Computed values

r²SCAN gives PtPd6Hf in No. 123 a CIELAB lightness L* of 81, a colour parameter a* of -3, a CIE b* of -1 and a C* of 3.
r²SCAN gives SnNbTa14 in No. 65 a CIELAB lightness L* of 76, a colour parameter a* of 4, a CIE b* of 5 and a C* of 7.
r²SCAN predicts that Mg5Sb4 in No. 64 has a CIELAB lightness L* of 75, a colour parameter a* of 1, a CIE b* of -3 and a C* of 3.
r²SCAN predicts that AgAsSe2 in P4mm has a CIELAB lightness L* of 81, a colour parameter a* of 0.00, a CIE b* of 6 and a C* of 6.
r²SCAN predicts that Nb3Ti2Si4 in No. 14 has a CIELAB lightness L* of 76, a colour parameter a* of 0.00, a CIE b* of 3 and a C* of 3.
r²SCAN predicts that Zn2LaBa in No. 123 has a CIELAB lightness L* of 83, a colour parameter a* of -4, a CIE b* of 0.00 and a C* of 4.
r2SCAN+rVV10 predicts that Bi2PtTe in No. 62 has a CIELAB lightness L* of 83, a colour parameter a* of 1, a CIE b* of 3 and a C* of 3.
r²SCAN predicts that Sn4InMg in No. 12 has a CIELAB lightness L* of 92, a colour parameter a* of 1, a CIE b* of 1 and a C* of 1.
r2SCAN+rVV10 gives BiSn2SrBa in No. 44 a CIELAB lightness L* of 71, a colour parameter a* of -2, a CIE b* of 3 and a C* of 3.
r²SCAN gives Ca2Pt5Si2 in P4/mmm a CIELAB lightness L* of 85, a colour parameter a* of -2, a CIE b* of 5 and a C* of 5.
r²SCAN gives GaAgLa2 in No. 123 a CIELAB lightness L* of 81, a colour parameter a* of 2, a CIE b* of 5 and a C* of 5.
r2SCAN+rVV10 predicts that PtBa2S3 in No. 71 has a CIELAB lightness L* of 55, a colour parameter a* of 5, a CIE b* of 9 and a C* of 10.
r²SCAN predicts that La8Ga2Sb in C2/m has a CIELAB lightness L* of 83, a colour parameter a* of -1, a CIE b* of 3 and a C* of 3.
r²SCAN gives ordered Hf0.75Ti0.25Si in No. 6 a CIELAB lightness L* of 75, a colour parameter a* of 2, a CIE b* of 4 and a C* of 4.
r²SCAN gives BaSrCu10 in Pmmm a CIELAB lightness L* of 81, a colour parameter a* of 1, a CIE b* of 5 and a C* of 5.
r²SCAN gives Ga5Pd2Mg in No. 71 a CIELAB lightness L* of 85, a colour parameter a* of 3, a CIE b* of 2 and a C* of 4.
r²SCAN predicts that AuPt4Sr2Sb3 in No. 115 has a CIELAB lightness L* of 78, a colour parameter a* of -4, a CIE b* of 4 and a C* of 6.
r²SCAN gives AgIrScY in No. 216 a CIELAB lightness L* of 72, a colour parameter a* of 1, a CIE b* of 8 and a C* of 8.
r²SCAN gives GaMg2Si in No. 38 a CIELAB lightness L* of 77, a colour parameter a* of -4, a CIE b* of -10 and a C* of 11.
r2SCAN+rVV10 gives LaSbSe in No. 129 a CIELAB lightness L* of 64.
r²SCAN predicts that WTi in No. 11 has a CIELAB lightness L* of 77, a colour parameter a* of 1, a CIE b* of 1 and a C* of 2.
r²SCAN gives ordered SrGe0.5Si0.5 in No. 11 a CIELAB lightness L* of 70, a colour parameter a* of -6, a CIE b* of 0.00 and a C* of 6.
r²SCAN predicts that CuPt2Mg3Y3 in No. 189 has a CIELAB lightness L* of 83, a colour parameter a* of -3, a CIE b* of 7 and a C* of 8.
r²SCAN predicts that Zn2Pd4Ti3 in No. 12 has a CIELAB lightness L* of 77, a colour parameter a* of 1, a CIE b* of 3 and a C* of 3.
r2SCAN+rVV10 gives Zr3BiTe in P21/m a CIELAB lightness L* of 73, a colour parameter a* of 2, a CIE b* of 3 and a C* of 4.
r²SCAN gives Pd2NbTi in No. 123 a CIELAB lightness L* of 80, a colour parameter a* of 5, a CIE b* of 8 and a C* of 9.
r²SCAN predicts that SnCu5Pd6 in No. 65 has a CIELAB lightness L* of 82, a colour parameter a* of 1, a CIE b* of 7 and a C* of 7.
r²SCAN gives CuAs in P63/mmc a CIELAB lightness L* of 91, a colour parameter a* of 0.00, a CIE b* of 1 and a C* of 1.
r²SCAN predicts that Zr4C2Sb in No. 63 has a CIELAB lightness L* of 71, a colour parameter a* of 4, a CIE b* of -1 and a C* of 5.
r²SCAN gives ZnPt8 in No. 139 a CIELAB lightness L* of 88, a colour parameter a* of 0.00, a CIE b* of 5 and a C* of 5.
r²SCAN predicts that Rh2HfYb in No. 123 has a CIELAB lightness L* of 74, a colour parameter a* of 1, a CIE b* of 12 and a C* of 12.
r²SCAN gives MoTi4N4 in No. 87 a CIELAB lightness L* of 83, a colour parameter a* of 0.00, a CIE b* of 3 and a C* of 3.